First-principles data

DFT-r2SCAN gives Ag1 Rb1 Se1 (P4/nmm, No. 129) a total magnetic moment per formula unit of 0.00 μB.

r²SCAN+D4 predicts that At1 Au1 O2 (C2/m, No. 12) has a total magnetic moment per formula unit of 0.00 μB.